formula, symmetry, functional, effective longitudinal optical phonon frequency [meV]
BiGaPd2Zr2, I-42d, DFT (r2SCAN), 25
La2LiHO3, Immm, DFT (r2SCAN), 65
WTeSe, P-6m2, r2SCAN+rVV10 and r2SCAN, 26
BiAg2O3, Pnn2, DFT (r2SCAN), 37